When Mg2ZrIr (F-43m) is calculated with r2SCAN meta-GGA, the modulus of hydrostatic compression is 116 GPa.
When ScVN2 (P63/mmc, #194) is calculated with r2SCAN meta-GGA, the modulus of hydrostatic compression is 271 GPa.